With r²SCAN, we obtain for GeMn4SiV2 [P4/mmm, No. 123] a volume of 11.4 Å³ per atom.
Calculations on the N_O-H_i complex in rutile stannic oxide [P42/mnm, No. 136] with HSE (remark: N_O–H_i(+5) may not be converged; the host may rearrange around N_O–H_i(+5); shallow levels aren't counted) yield a highest stable charge of 5 e.
Calculations on As2CaPd2Sc [P63/mmc, No. 194] with r²SCAN yield a mean Bader basin volume (Ca) of 14.0 Å³, a mean Bader basin volume (Sc) of 10.6 Å³, a mean Bader basin volume (Pd) of 21.5 Å³ and a mean Bader basin volume (As) of 23.6 Å³.
With r²SCAN, we obtain for O6Ra2ReSc [Fm-3m, No. 225] a states at Fermi level with spin-orbit coupling of 0.37 per eV per atom.